{"formula": "Ta4In", "sg": "I4/m, no. 87", "xc": "r²SCAN", "unit-cell volume (10 atoms) [Å³]": 187.9}
{"formula": "ZrAg5Ga", "sg": "P4/mmm, no. 123", "xc": "r²SCAN", "unit-cell volume (Z = 1) [Å³]": 133.1, "volume per atom [Å³]": 19.02}
{"formula": "HfZn2Ge", "sg": "P4/mmm, no. 123", "xc": "PET-OMat-S (machine-learned potential)", "unit-cell volume (4 atoms) [Å³]": 66.26, "volume per atom [Å³]": 16.57}
{"formula": "KCdCO3F", "sg": "P-6m2, no. 187", "xc": "r2SCAN+D4", "unit-cell volume (Z = 1) [Å³]": 97.18}
{"formula": "1T-CrTe2", "xc": "LDA", "unit-cell volume [Å³]": 70.10, "number of formula units Z": 1}
{"formula": "LiIrSi2O6", "sg": "R3", "xc": "GGA-PBEsol", "unit-cell volume (hexagonal axes) [Å³]": 256.9, "number of formula units Z": 3}
{"formula": "ScGaAl2Se6", "sg": "R3", "xc": "r²SCAN", "unit-cell volume (hexagonal axes, Z = 3) [Å³]": 652.8}
{"formula": "Sr3Al2N4", "sg": "Pnna, no. 52", "xc": "HSE06", "unit-cell volume (36 atoms) [Å³]": 561.2}
{"formula": "ReMoO6", "sg": "P4212, no. 90", "xc": "GGA-PBEsol", "unit-cell volume [Å³]": 210.5, "number of atoms in the cell": 16}
{"formula": "Au2AsPS8", "sg": "C2, no. 5", "xc": "vdW-DF2", "unit-cell volume (Z = 2) [Å³]": 621.3}
{"formula": "PtInSb", "sg": "F-43m", "xc": "r2SCAN+rVV10", "unit-cell volume [Å³]": 268.2, "number of atoms in the cell": 12}
{"formula": "PdAu", "sg": "R-3m, no. 166", "xc": "r2SCAN+rVV10", "unit-cell volume (hexagonal axes, 6 atoms) [Å³]": 96.29, "volume per atom [Å³]": 16.05}
{"formula": "MgGaScSe2Te2", "sg": "C2, no. 5", "xc": "vdW-DF", "unit-cell volume [Å³]": 468.6, "number of atoms in the cell": 14}
{"formula": "Al4N3P", "sg": "Amm2, no. 38", "xc": "r²SCAN", "unit-cell volume (16 atoms) [Å³]": 201.7, "volume per atom [Å³]": 12.61}
{"formula": "LuBS3", "sg": "R-3c", "xc": "LDA", "unit-cell volume (hexagonal axes) [Å³]": 593.2, "number of formula units Z": 6}
{"formula": "HfIr3", "sg": "Pm-3m, no. 221", "xc": "LDA", "unit-cell volume (Z = 1) [Å³]": 59.02, "volume per atom [Å³]": 14.76}